DFT results

| formula | symmetry | system | theory | remark | result |
|---|---|---|---|---|---|
| rhombohedral rubidium molybdenum sulfide Rb2Mo9S11 | R-3c | - | r²SCAN | - | field gradient Vzz (Rb) 1.90 ×10²¹ V/m²; field gradient's asymmetry (Rb) 0.00; quadrupole coupling size (Rb) 6.13 MHz; highest NQR line (Rb) 3.07 MHz |
| cubic cesium nickel chloride Cs2NiCl6 | Fm-3m | - | r2SCAN+U+rVV10 | - | formation energy -1.4 eV/atom |
| YCoSi2 | Cmcm | (061) surface, no spin | r²SCAN | - | surface energy 1.7 J/m2 |
| monoclinic Mg-Au-Al compound MgAu4Al (20-1) surface | C2/m | outermost layer Au, subsurface Al | r²SCAN | - | work function 4.9 eV |
| rhombohedral B2 Ca1 Ge1 O6 (01-18) surface | R-3c | - | the study of adsorption in HSE06 (starting from r2SCAN's structures) | - | adsorption energy of H2O by HSE06 -0.85 eV |
| BaMn(PO4)2 | C2/m | - | HSE06 | - | sizes of the largest moments within atomic spheres (Mn) 2.56 μB |
| tetragonal Ge1 Hg2 P4 Si1 | I-4 | p-type transport | HSE06 + spin-orbit coupling | - | Seebeck coefficient at 300 K (doping 1e+18 per cm³) 397 μV/K; Seebeck coefficient at 300 K (doping 1e+19 per cm³) 228 μV/K; Seebeck coefficient at 300 K (doping 1e+20 per cm³) 125 μV/K; Seebeck coefficient at 300 K (doping 1e+21 per cm³) 53 μV/K |
| tetragonal O4 P1 Tm1 | I41/amd | - | rev-vdW-DF2 | 4f levels left out | theoretical band gap 6.0 eV |